Simulation summary

Compound & Space group & Method & Remark & Result \\
\hline
BrFISc & R3m & HSE06+D3 & - & unit cell volume (hexagonal axes, 12 atoms) 285.5 Å³ \\
ScNi7 & P-6m2 & DFT (r2SCAN) & - & unit cell volume (Z = 1) 91.84 Å³ \\
AgCuZr4 & C2/m & DFT (PBEsol) & - & unit cell volume (Z = 2) 236.2 Å³ \\
Ge & Cmcm & DFT (PBEsol) & - & volume of the unit cell (24 atoms) 590.9 Å³; volume per atom 24.62 Å³ \\
HgWO4 & I41/a & DFT (r2SCAN) & - & cell volume 313.4 Å³; number of atoms in the cell 24; volume per atom 13.06 Å³ \\
indium sulfide & Pbam & r2SCAN+D3(BJ)-ATM & - & volume of the unit cell 483.2 Å³; number of formula units Z 4; volume per atom 24.16 Å³ \\
AsSb2Se & C2/m & HSE12 & - & unit cell volume (8 atoms) 198.4 Å³; volume per atom 24.80 Å³ \\
sodium carbide & I41/acd & PET-OMat-S (machine-learned potential) & - & unit-cell volume 582.2 Å³; number of atoms in the cell 32 \\
NNbTa & P21/m & PET-OMAD-S (machine-learned potential) & - & cell volume (Z = 2) 79.41 Å³ \\
CoMoF7 & Imma & r2SCAN+U+rVV10 & - & cell volume V (Z = 4) 530.6 Å³ \\
Co6Ge5SiZr & P6mm & MACE-MPA-0 (machine-learned potential) & - & cell volume 170.8 Å³; number of formula units Z 1 \\
Al2GaPdSr2 & P-6m2 & PET-OMat-S (machine-learned potential) & - & unit-cell volume 158.1 Å³; number of atoms in the cell 6; volume per atom 26.35 Å³ \\
rutile-type ruthenium dioxide & - & vdW-DF-cx & - & conventional cell volume 62.22 Å³; number of formula units Z 2 \\
GeO8Si2Zr & Pm & PET-OMAD-S (machine-learned potential) & - & conventional cell volume 112.9 Å³; number of atoms in the cell 12; volume per atom 9.412 Å³ \\
Cd2SeTe & Amm2 & r2SCAN+rVV10 & doubtful: two programs disagree under rev-vdW-DF2 & cell volume V 221.3 Å³; number of formula units Z 2; volume per atom 27.66 Å³ \\
La27Pt17Rh & P1 & DFT (r2SCAN) & - & unit-cell volume (Z = 1) 1255 Å³ \\